Computed values

BaPt2Ga3 (space group Cmcm) was studied in r²SCAN, where its ε_1 at 633 nm equals -2.0 and its imaginary relative permittivity (2nk) at 633 nm equals 17.